Rh2SnTi (I4/mmm) | LAK | cell volume V (Z = 2) 129.8 Å³ | volume per atom 16.22 Å³